Simulation summary

Formula  Symmetry  Method  Conventional cell volume [Å³]  Number of atoms in the cell
Fe3Pd6Cu2  C2/m  r2SCAN  301.8  22